r²SCAN+D3(BJ) gives monoclinic AuCuF₂S₂ (space group P2/c) (2 + 2 superlattice) a mean separation ⟨d⟩ between copper and its 3 closest neighbors of 1.957 Å and a mean separation ⟨d⟩ between gold and its 3 closest neighbors of 2.431 Å.